With r²SCAN-L, we obtain for MnRhPtIn (#216) a volume of 16.0 Å³ per atom.
Calculations on C₂₀H₁₂FeN₈Pd (1̄11) (#2) (top layer H, then H (out of CH), a half-occupied layer of N, a half-occupied layer of C, C, a half-occupied layer of N, C (out of CH), CH₂ and C, from the bulk band edges) with r²SCAN+rVV10 yield a surface ionization energy of 4.98 eV.
With r²SCAN, we obtain for Ti₄TaMo (#12) a log moment slope with log volume of 19.3 and a hydrostatic bulk modulus of 141 GPa.
With r²SCAN, we obtain for PuAl4 (Imma) a shear modulus of 59.3 GPa, a Young's modulus of 142 GPa, a Poisson ratio of 0.20, a density of 6.22 g/cm³, a hydrostatic bulk modulus of 77.5 GPa and a universal anisotropy index of 0.20. When it is measured, the density is 6.117 g/cm³ (X-ray density).
Calculations on Ba₈RuNb₇O₂₈ (#1) with r²SCAN yield a formation energy of -2.92 eV per atom.
With r²SCAN, we obtain for GaV on amorphous HfO2 (remark: a learned potential made the glass) a work function of the parted electrode of 4.273 eV and a unrelaxed work of separation of 0.950 J/m².
Calculations on BaSrNi (#12) with r²SCAN+rVV10 yield a quadrupole coupling size (Sr) of 34.1 MHz, a highest NQR line (Sr) of 5.55 MHz, a field gradient Vzz (Ni) of 1.49 ×10²¹ V/m², a field gradient's asymmetry (Ni) of 0.88, a quadrupole coupling size (Ni) of 5.85 MHz and a highest NQR line (Ni) of 3.28 MHz.
With r²SCAN+rVV10, we obtain for P42/mnm IrO2(100) on R-3m RbPrSe2(10-14) (remark: this method failed a lab check: work of separation) a work of separation of 1.43 J/m².
With HSE06, we obtain for CuAg2Sn4 (C2/m) a lowest optical phonon at the zone centre (negative if imaginary) of 51.41 cm⁻¹.
Calculations on Mn₂VGe (#139) with r²SCAN yield a shear modulus of 65 GPa and a Young's modulus of 155 GPa.
With r²SCAN, we obtain for a randomly substituted solid solution of ZnGe₀.₁₂₅Si₀.₈₇₅N₂ (#33) a mean nearest neighbour distances (Si–N) of 1.75 Å and a mean nearest neighbour distances (Ge–N) of 1.84 Å.
Calculations on Nb2Te3 (C2/m) (at 600 K) with r²SCAN+rVV10 (remark: metallic, and in good metals electrons carry most of the heat; the lattice part leaves out scattering by electrons, so may be too high) yield a lattice thermal conductivity within one 100 nm grain (a) of 0.80 W/(m K), a lattice thermal conductivity within one 100 nm grain (b) of 1.4 W/(m K) and a lattice thermal conductivity within one 100 nm grain (c) of 1.2 W/(m K).
Calculations on Co₄RuGa₅ (#123) with r²SCAN (remark: metallic, and in good metals electrons carry most of the heat) yield a bulk over shear modulus of 1.81, a longitudinal sound speed of 5.75 km/s, a transverse sound speed of 3.25 km/s, a mean sound speed of 3.61 km/s, a Debye temperature of 468 K and a minimum lattice thermal conductivity of 1.3 W/(m K).
Calculations on K₂CdTiO₄ (#82) with G0W0+BSE yield a binding energy of the lowest direct exciton of 0.759 eV, an energy of the lowest bright exciton of 4.278 eV and a refractive index at 589 nm with excitons of 1.940.
Calculations on PtGaTaO₆ (#102) with r²SCAN shifted to the HSE06 gap yield a refractive index at 589 nm (across c) of 2.36 and a refractive index at 589 nm (along c) of 2.52.
Calculations on hafnium silicon oxynitride glass (Si/(Hf+Si) = 0.35, N/(N+O) = 0.5) with r²SCAN+rVV10 (remark: a learned potential made the glass) yield a harmonic heat capacity (100 K) of 0.118 J/(g K), a harmonic heat capacity (150 K) of 0.177 J/(g K), a harmonic heat capacity (200 K) of 0.226 J/(g K), a harmonic heat capacity (250 K) of 0.266 J/(g K), a harmonic heat capacity (300 K) of 0.297 J/(g K) and a harmonic heat capacity (400 K) of 0.341 J/(g K).
Calculations on gold (111) on a Ti-terminated pentatitanium trisilicide (0001) substrate with r²SCAN+rVV10 yield a spacing of 1.33 Å.
Calculations on Ag₂CrH₂F₈ (#12) with r²SCAN+U yield a magnetisation of 0.16 T and a spin polarisation at Fermi level of 100 %.
Calculations on Cu₂SiSTeSe (#4) with r²SCAN yield a formation energy of -0.30 eV per atom.
Calculations on Ti₄FeGe₃ (#140) with r²SCAN yield a states at the Fermi level per eV per atom of its element (Ti 3d) of 0.94, a states at the Fermi level per eV per atom of its element (Fe 3d) of 0.48, a states at the Fermi level per eV per atom of its element (Ge 4s) of 0.008 and a states at the Fermi level per eV per atom of its element (Ge 4p) of 0.072.
With r²SCAN + SOC, we obtain for NaSrP (#189) a undoped conductivity over relaxation time (900 K) of 9.4e-05 ×10¹⁸ per Ω m s.
Calculations on CsTlZnCl₄ (#11) with r²SCAN+rVV10 yield a volume of 29.6 Å³ per atom.
Calculations on TlRaIO₆ (#149) (at 300 K) with r²SCAN yield a lattice thermal conductivity of 1.8 W/(m K), an isotopically pure lattice thermal conductivity of 1.8 W/(m K), a lattice thermal conductivity in 100 nm grains of 1.4 W/(m K), a lattice thermal diffusivity of 0.99 mm²/s, an isochoric heat capacity of 1.86 MJ/(m³ K) and a heat capacity weighted anharmonic linewidth percent of frequency of 2.8.
Calculations on ZrRu₆Ga₅ (#65) with r²SCAN yield a mean Bader basin volume (Zr) of 11.6 Å³, a mean Bader basin volume (Ru) of 16.7 Å³ and a mean Bader basin volume (Ga) of 11.4 Å³.